First-principles data

TiAgAl$_{3}$ [P3m1] was studied in optB88-vdW, where its conventional cell volume (Z = 1) equals 92.95 Å³. Ba3Hf2ZrO9 [P-3m1] was studied in DFT-HSE06, where its conventional cell volume (15 atoms) equals 219.1 Å³ and its volume per atom equals 14.61 Å³. Within DFT-r2SCAN, Mg$_{2}$InSbO$_{6}$ [R3] is found to have a conventional cell volume (hexagonal axes, Z = 3) of 336.3 Å³ and a volume per atom of 11.21 Å³. Within r²SCAN+rVV10, In$_{2}$TiCl$_{6}$ [P-3m1] is found to have a conventional cell volume (9 atoms) of 227.0 Å³. MnCu [R-3m] was studied in DFT-PBEsol (remark: doubtful), where its conventional cell volume (hexagonal axes) equals 65.66 Å³ and its number of formula units Z equals 3. hcp Zn [P63/mmc] was studied in LAK, where its conventional cell volume equals 30.52 Å³ and its number of atoms in the cell equals 2. Lu$_{3}$O$_{8}$ [P-62m] was studied in LDA+U, where its conventional cell volume (Z = 1) equals 145.9 Å³. TiNbGe$_{2}$As$_{2}$ [P4mm] was studied in DFT-r2SCAN, where its conventional cell volume (Z = 1) equals 100.7 Å³ and its volume per atom equals 16.79 Å³. Within DFT-HSE06, La2CdCu [Amm2] is found to have a conventional cell volume of 225.8 Å³ and a number of formula units Z of 2. BaHfWO$_{6}$ [P312] was studied in DFT-r2SCAN, where its conventional cell volume equals 142.2 Å³, its number of atoms in the cell equals 9 and its volume per atom equals 15.80 Å³. NbRu$_{5}$CoAl$_{5}$ [I-4m2] was studied in DFT-PBEsol, where its conventional cell volume (Z = 2) equals 319.3 Å³ and its volume per atom equals 13.31 Å³. Within DFT-PBE, Ag2TaNbO6 [C2] is found to have a conventional cell volume of 331.0 Å³ and a number of formula units Z of 2.